Simulation summary

## ordered In₀.₇₅Ga₀.₂₅N in #8
r²SCAN, harmonic, at constant volume results
constant-volume heat capacity at 298 K (r2SCAN, harmonic approximation): 38.0 J/(mol K)

## glassy Zr₅₂.₅Cu₁₇.₉Ni₁₄.₆Al₁₀Ti₅ (at.%)
r²SCAN results
remark: a learned potential made the glass
DOS(E_F): 0.87 per eV per atom
unrenormalised electronic heat capacity coefficient: 2.5 ×10⁻⁴ k_B/K per atom